First-principles data

LiTaF6 [P42/mcm]
functional: r2SCAN0+SOC
cell volume: 189.2 Å³
number of atoms in the cell: 16

W2MoS3Se3 [Cm, no. 8]
functional: PET-OMat-S+D3(BJ) (machine-learned potential)
cell volume (18 atoms): 339.6 Å³
volume per atom: 18.87 Å³

Ti5Ru3 [P4/mmm, no. 123]
functional: PET-MAD-S 1.6 (machine-learned potential)
cell volume (8 atoms): 121.4 Å³

Ba2ScSbO6 [Fm-3m]
functional: r²SCAN
cell volume (40 atoms): 555.6 Å³
volume per atom: 13.89 Å³

Pb2ZrRuO6 [Fm-3m]
functional: SevenNet-0 (machine-learned potential)
cell volume: 547.2 Å³
number of formula units Z: 4
volume per atom: 13.68 Å³

Pd4S [P-421c, no. 114]
functional: PBEsol
cell volume: 144.2 Å³
number of formula units Z: 2

MnCo3PbSi3 [R3, no. 146]
functional: MACE-MPA-0 (machine-learned potential)
cell volume (hexagonal axes, 24 atoms): 313.1 Å³

LaLuO3 [R-3, no. 148]
functional: optPBE-vdW
cell volume (hexagonal axes, Z = 6): 476.1 Å³
volume per atom: 15.87 Å³

Zn5SeTe4 [I-4m2, no. 119]
functional: MACE-MPA-0 (machine-learned potential)
cell volume: 572.1 Å³
number of formula units Z: 2
volume per atom: 28.60 Å³

Al2CO [R3m]
functional: MACE-MPA-0 (machine-learned potential)
cell volume (hexagonal axes, Z = 3): 139.7 Å³

1T-MnSe2
functional: rVV10
cell volume (3 atoms): 63.30 Å³

Ca3Cu2V3O12 [I41/acd, no. 142]
functional: r2SCAN+U
cell volume: 1918 Å³
number of formula units Z: 8
volume per atom: 11.99 Å³

TbCrGeO5 [Pbam, no. 55]
functional: r2SCAN+U
cell volume: 354.2 Å³
number of formula units Z: 4

ScHfC2 [R-3m, no. 166]
functional: r²SCAN
cell volume (hexagonal axes): 151.6 Å³
number of atoms in the cell: 12
volume per atom: 12.63 Å³

Al3BN4 [Cm, no. 8]
functional: LDA
cell volume (Z = 2): 145.3 Å³

MnVCS [P3m1, no. 156]
functional: PBEsol
cell volume: 84.00 Å³
number of atoms in the cell: 8

Ti3Te [I4/mcm, no. 140]
functional: r²SCAN
cell volume (32 atoms): 578.6 Å³

Cd2SnS2Te [Imm2, no. 44]
functional: AM05
cell volume: 284.8 Å³
number of atoms in the cell: 12

Mg5Al2Zn [Amm2, no. 38]
functional: PBE
cell volume: 318.4 Å³
number of formula units Z: 2

PbCdSSe [P2/m, no. 10]
functional: PET-OMAD-S (machine-learned potential)
cell volume: 192.9 Å³
number of formula units Z: 2
volume per atom: 24.11 Å³

Mg4Pt2SnGe [P-6m2]
functional: PBEsol
cell volume: 148.0 Å³
number of formula units Z: 1

In2O2BrI [P4mm]
functional: MACE-MPA-0+D3(BJ) (machine-learned potential)
cell volume: 124.2 Å³
number of formula units Z: 1
volume per atom: 20.69 Å³

Ti3InN [Pm-3m]
functional: mBEEF
cell volume (Z = 1): 72.49 Å³

LuVN2F2 [P-4m2]
functional: PBE
cell volume (6 atoms): 69.92 Å³

CaRuFeP2 [I-4m2]
functional: PET-OMat-S (machine-learned potential)
cell volume: 154.3 Å³
number of formula units Z: 2
volume per atom: 15.43 Å³

AuAg3In2 [P-6m2, no. 187]
functional: MACE-MPA-0 (machine-learned potential)
cell volume (6 atoms): 118.7 Å³
volume per atom: 19.78 Å³

SrCaPbTiO6 [I-4, no. 82]
functional: MACE-MPA-0 (machine-learned potential)
cell volume: 266.7 Å³
number of formula units Z: 2

BaLa2In2S7 [Pbam]
functional: r2SCANh
cell volume (24 atoms): 595.4 Å³

AsO2 [Pmna, no. 53]
functional: r2SCAN+D3(BJ)
cell volume (Z = 4): 155.4 Å³

Rb2PbI2Br2 [I4/mmm, no. 139]
functional: r2SCAN+rVV10
cell volume: 621.9 Å³
number of formula units Z: 2
volume per atom: 44.42 Å³

NiCu [Pm-3m, no. 221]
functional: r²SCAN
cell volume (Z = 1): 21.83 Å³

SrPtGa3 [I4mm]
functional: r²SCAN
cell volume (10 atoms): 204.8 Å³